Mg2ZrHfO6 (P4/mmm) by SevenNet-l3i5 (machine-learned potential) → cell volume (10 atoms) 138.1 Å³
Li2Ba2ZrSe3S2 (C2/m) by PBEsol → cell volume 486.0 Å³, number of atoms in the cell 20
Ag3BrF3 (C2/m) by r2SCAN → cell volume (Z = 4) 510.2 Å³
LaYCo2C2 (P-4m2) by r2SCAN → cell volume (6 atoms) 98.34 Å³